{"compound": "La7Pd2S2", "space_group": "Imm2", "method": "r²SCAN", "energy above the convex hull [meV per atom]": 127, "E_coh [eV atom⁻¹]": 4.87, "DOS(E_F) [per eV per atom]": 0.64, "Sommerfeld constant without mass enhancement [mJ/(mol K²)]": 16.7, "density ρ [g cm⁻³]": 6.58}
{"compound": "LaZrCo2Si2", "space_group": "P-3m1", "method": "PBEsol+DMFT", "electronic specific heat coefficient [mJ/(mol K²)]": 15.834}
{"compound": "TbPt4In", "space_group": "F-43m", "method": "r²SCAN", "remark": "4f levels left out", "energy above the convex hull [meV per atom]": 45, "DOS(E_F) [per eV per atom]": 0.57, "Sommerfeld constant without mass enhancement [mJ/(mol K²)]": 8.10, "density ρ [g cm⁻³]": 16.02, "E_form (SOC) [eV atom⁻¹]": -0.861}
{"compound": "Ag3Ni2RhO6", "space_group": "C2/m", "method": "r2SCAN+U", "energy above the convex hull [meV per atom]": 0.0, "DOS(E_F) [per eV per atom]": 0.37, "Sommerfeld constant without mass enhancement [mJ/(mol K²)]": 10.6, "density ρ [g cm⁻³]": 7.35}